First-principles data

r2SCAN+rVV10 run on 69.1TiO₂-24.5HfO₂-6.4Nb₂O₅ glass (mol%) (remark: a learned potential made the glass) finished: ρ = 5.462 g/cm³, elastic modulus = 129.488 GPa, average cation CN = 5.974, average distance between bonded atoms = 1.995 Å, formation energy per atom = -3.336 eV/atom
GGA-PBEsol run on ordered Ta₂.₇₅Nb₀.₂₅Se₁₂I (P2) finished: mass density = 6.318 g/cm³, nearest-neighbor distance averaged over all atoms = 2.488 Å, a-axis length = 9.381 Å, unit-cell edge length b = 19.05 Å, lattice constant c = 9.387 Å, β (conventional cell) = 90.01 °
r2SCAN+rVV10 run on CH₆O₈P₂Pu (P2₁/c) finished: mass density = 4.32 g/cm³
GGA-PBEsol run on Sr5Nb5O17 (Immm) finished: mass density = 5.28 g/cm³, decomposition energy (negative if stable) = -1 meV/atom, D(EF) = 0.09 per eV per atom
r2SCAN+rVV10 run on 45SnO₂-40ZnO-15WO₃ glass (mol%) (remark: a learned potential made the glass) finished: ρ = 6.47 g/cm³
HSE06 hybrid DFT run on Rb₂MnCl₅Br (I4mm) finished: mass density = 3.040 g/cm³, nearest-neighbor distance averaged over all atoms = 2.594 Å, a-axis length = 7.221 Å, lattice constant c = 10.12 Å, average distance from the Rb site to its 12 nearest neighbors = 3.608 Å
r2SCAN meta-GGA run on BaScHf₂N₄ (R3̄m) finished: mass density = 9.18 g/cm³, decomposition energy (negative if stable) = 51 meV/atom, E_coh = 6.53 eV/atom, D(EF) = 0.18 per eV per atom
r2SCAN+rVV10 run on Ge3TeSe2 (P3m1) finished: mass density = 5.75 g/cm³, decomposition energy (negative if stable) = 55 meV/atom, E_coh = 3.48 eV/atom